DFT results

Task: estimate the r2SCAN+rVV10 result for the (100) Ba4Hf3S10 surface in I4/mmm, tetragonal (Ba4Hf3S10 termination above Ba4Hf3S10).
Answer: energy of filled surface states above the top of the valence band 0.67 eV and direction-averaged surface stress (tensile positive) 0.9 N/m

Task: estimate the r²SCAN result for the (001) perovskite YScO3 surface (2 O termination above O).
Answer: energy of filled surface states above the top of the valence band 0.16 eV, energy of the lowest unoccupied surface state below the CBM 0.69 eV and direction-averaged surface stress (tensile positive) 2.8 N/m

Task: estimate the r²SCAN result for the (11-26) ScCrN2 surface in R-3m, rhombohedral (N termination above ScCr).
Answer: energy of filled surface states above the top of the valence band 0.30 eV, energy of the lowest unoccupied surface state below the CBM 0.21 eV and direction-averaged surface stress (tensile positive) 0.5 N/m